{"compound": "Zn11IrZr", "space_group": "C2/m, No. 12", "method": "r²SCAN", "volume-specific absorption cross-section σ_abs/V of a small sphere in H₂O (400–700 nm) [μm²/μm³]": 14, "volume-specific absorption cross-section σ_abs/V of a small sphere in H₂O (700–1350 nm) [μm²/μm³]": 4.6}
{"compound": "Pt5Pd6Zr", "space_group": "Immm, No. 71", "method": "r²SCAN", "volume-specific absorption cross-section σ_abs/V of a small sphere in H₂O (400–700 nm) [μm²/μm³]": 14, "volume-specific absorption cross-section σ_abs/V of a small sphere in H₂O (700–1350 nm) [μm²/μm³]": 3.1}